Simulation summary

According to DFT-r2SCAN, Li4Co3IrTe8 (R-3m) has a unit cell volume (hexagonal axes) of 1259 Å³ and a number of formula units Z of 3.